Computed values

crystal; symmetry; theory; remark; result
AlBeZnLiS4; #7; r²SCAN; -; net magnetic moment 0.00 μB/formula unit
C15 V2Ta; #227; LDA; -; magnetic moment 0.00 μB/formula unit
AuTb2Ge6; #38; GGA-PBEsol; 4f moments left out; net magnetisation 0.00 μB per formula unit
FeBa2Se; #11; GGA-PBEsol; another spin order may be lower; M_tot per f.u. 2.19 μB
Ni2TmB2C; #139; r2SCANh; 4f moments left out; total spin moment 0.37 μB/formula unit
Cr2OSCl2; #25; r2SCAN+rVV10; another spin order may be lower; total magnetic moment 6.0 μB/formula unit
AlMn2MoB4; #47; GGA-PBEsol; another spin order may be lower; total spin moment 2.16 μB/formula unit
Na3La3Sn2Se8; R3m; r²SCAN; -; magnetic moment 0.00 μB/formula unit
SnCrAg2O5; #1; PBE+U; another spin order may be lower; total spin moment per formula unit 2.00 μB
half-Heusler CoHfSb; #216; r²SCAN; -; total spin moment 0.00 μB/formula unit
CdEr2Ge2; #127; r²SCAN; 4f moments left out; total spin moment 0.00 μB per formula unit
Mn2Fe2Pt3; Imm2; GGA-PBEsol; doubtful; magnetic moment 0.33 μB per formula unit
MnCoCa3O6; #15; r2SCAN+U; -; total magnetic moment per formula unit 0.00 μB
CsB2F7; #1; GGA-PBE; -; total spin moment 0.00 μB per formula unit
cubic double perovskite WNiSr2O6; -; rSCAN; other calculations of this phase find no net moment; M_tot per f.u. 1.95 μB
CdPt15Si8; #119; r²SCAN; -; total magnetic moment per formula unit 0.00 μB